Q: What does r²SCAN+rVV10 give for I-42d ZnSiAs2(110) on I-42d ZnGeP2(110)?
A: The work of separation per unit interface area is 1.98 J m⁻², the closest approach of atoms across the junction is 2.25 Å and the interface dipole barrier is -0.13 eV.

Task: estimate the r²SCAN+rVV10 result for I4/m Zr5Te4(110) on I4/mcm Co2B(101).
Answer: work of separation per unit area 2.08 J m⁻², d_min (film–substrate) 2.48 Å and contact potential across the interface -0.818 eV

Q: What does r²SCAN+rVV10 give for a full-Heusler Co2FeSi(111)/Co2Si-type Ni2Ge(100) stack?
A: The work of separation per unit area is 4.45 J m⁻², the d_min (film–substrate) is 2.42 Å and the contact potential across the interface is -0.482 eV.

Task: estimate the r²SCAN+rVV10 result for a rhombohedral BiAlO3(11-20)/cubic GaP(110) stack.
Answer: work of separation per unit area 1.70 J m⁻², d_min (film–substrate) 1.86 Å and potential step due to the interface dipole -0.162 eV